DFT results

r2SCAN with HSE06 band edges gives NbS on ZnO(0001) (remark: this method failed its lab check) a Schottky barrier to the conduction band of -0.19 eV and a Schottky barrier to the valence band of 2.69 eV.
r2SCAN with HSE06 band edges gives NiSi2 on Ga2AsP(110) (remark: this method failed a lab check: a barrier's change between two contacts on one III–V crystal; this method failed a lab check: a barrier's change between two nitrides or other such compounds on Si or Ge) a Schottky barrier to the conduction band of 1.08 eV and a Schottky barrier to the valence band of 0.73 eV.
r2SCAN+rVV10 with HSE06 band edges predicts that a film of In(110) on HgCdO2(100) (remark: this method failed a lab check: a barrier's change between two metals on one substrate) has a Schottky barrier to the conduction band of -0.0688 eV and a Schottky barrier to the valence band of 1.92 eV.
r2SCAN+rVV10 with HSE06 band edges predicts that Fm-3m ScAs(100) on P63/mmc K3P(10-11) (remark: this method failed a lab check: a barrier's change between two metals on one substrate) has a Schottky barrier to the conduction band of 0.47 eV and a Schottky barrier to the valence band of 0.40 eV.
r2SCAN+rVV10 with HSE06 band edges predicts that a film of LaPd3(100) on PbZrO3(001) (remark: this method failed a lab check: a barrier's change between two metals on one substrate) has a Schottky barrier to the conduction band of 0.10 eV and a Schottky barrier to the valence band of 3.43 eV.
r2SCAN with HSE06 band edges predicts that Cr3Si on top of AlSb(001) (remark: this method failed a lab check: a barrier's change between two contacts on one III–V crystal; this method failed a lab check: a barrier's change between two nitrides or other such compounds on Si or Ge) has a Schottky barrier to the conduction band of 0.56 eV and a Schottky barrier to the valence band of 1.01 eV.
r2SCAN with HSE06 band edges gives Ti3Pd5 on top of AlGaN2(10-10) (remark: this method failed its lab check) a Schottky barrier to the conduction band of 1.27 eV and a Schottky barrier to the valence band of 2.91 eV.
r2SCAN with HSE06 band edges predicts that Ho on top of β-Ga2O3(001) (remark: this method failed its lab check; 4f levels left out) has a Schottky barrier to the conduction band of -0.03 eV and a Schottky barrier to the valence band of 4.21 eV.
r2SCAN with HSE06 band edges predicts that ZrNi on top of Ge(111) (remark: this method failed its lab check) has a Schottky barrier to the conduction band of 0.39 eV and a Schottky barrier to the valence band of 0.26 eV.
r2SCAN+rVV10 with HSE06 band edges predicts that Fd-3m YNi2(111) on R-3m Ba3P2O8(0001) (remark: this method failed a lab check: a barrier's change between two metals on one substrate) has a Schottky barrier to the conduction band of 1.07 eV and a Schottky barrier to the valence band of 5.98 eV.
r2SCAN with hybrid band edges predicts that a Hf0.5In0.5O1.5N0.17/GaN stack (remark: a learned potential made the glass; this method failed a lab check: barrier for electrons) has a ΔEc (Hf0.5In0.5O1.5N0.17 relative to GaN) of -0.337 eV.
r2SCAN+rVV10 with HSE06 band edges predicts that monolayer HfS2 on Al(111) (remark: this method failed a lab check: a barrier's change between two contacts, against spectra) has a Schottky barrier to the conduction band of 0.29 eV and a Schottky barrier to the valence band of 1.763 eV.